Computed values

| formula | space group | functional | unit cell volume (hexagonal axes, 24 atoms) [Å³] | volume per atom [Å³] |
|---|---|---|---|---|
| manganese rhenium fluoride MnReF6 | #148 | r²SCAN+U | 333.1 | 13.88 |